Computed values

AgHf4N3 (R-3m, #166) / r2SCAN / bandwidth of hyperbolic dispersion: 0.00 eV / mean imaginary part of the interband dielectric function from 800 to 2500 nm: 59
IrCu (P4/nmm, #129), using the AgCu cell parameters / HSE06 / near-Fermi-level density of states (DOS, window half-width ≈ 0.2 eV): 0.455 states/eV per atom / Fermi velocity averaged over the Fermi surface: 4.007 10⁵ m/s
TmMn6Al6 (Imm2, #44) / r2SCAN (remark: 4f moments left out) / largest site-resolved magnetic moment: 3.10 Bohr magnetons / spontaneous magnetization: 0.00 T / magnitude of the spin polarisation P at the Fermi energy: 0.00 % / energy of the lowest non-ferromagnetic order relative to the ferromagnetic state: -159 meV per magnetic atom
SrCoTaO5 (C2/c, #15) / HSE06 / theoretical minimum direct band gap: 2.98 eV / theoretical band gap including spin-orbit coupling: 2.90 eV
Yb3Co2H12 (P-3m1, #164) / r2SCAN / magnitude of m_s(Yb) with SOC: 0.12 Bohr magnetons / magnitude of m_s(Co) with SOC: 0.18 Bohr magnetons / total spin moment (SOC included): 0.10 μB per formula unit
La2Cu4Sn3Ge (P-4m2, #115) / r2SCAN / (ρλ)_max (worst transport axis): 25.7 ×10⁻¹⁶ Ω m²
BaCuGa3 (I4mm, #107) / r2SCAN / bulk modulus B_0: 58 GPa
BaFeTeO6 (C2, #5) / r2SCAN / theoretical E_gap: 0.9 eV
La3Co4Ge4 (C2/m, #12) / r2SCAN / La 5d projected DOS at the Fermi level (states/eV per La atom): 0.43 / La 4f projected DOS at the Fermi level (states/eV per La atom): 0.056 / Co 3d projected DOS at the Fermi level (states/eV per Co atom): 0.52 / Ge 4s projected DOS at the Fermi level (states/eV per Ge atom): 0.012 / Ge 4p projected DOS at the Fermi level (states/eV per Ge atom): 0.21
quadruple perovskite YCu3Mn4O12 / r2SCAN+U / elastic tensor component C11: 357 GPa / elastic tensor component C12: 152 GPa / elastic tensor component C44: 112 GPa
LaPdP (P63/mmc, #194) / r2SCAN / bulk modulus B_0: 109 GPa
NiGe(010)/Ge(001) interface with Sn substituted for Ge, incorporated dose: 1.55x10^14 at/cm2 / r2SCAN (remark: an idealized interface; this method failed its lab check) / interfacial segregation energy (Ge bulk reference): -0.35 eV / bulk-to-interface segregation energy ΔE_seg (NiGe bulk reference): -0.38 eV / transfer energy from bulk Ge to bulk NiGe: 0.03 eV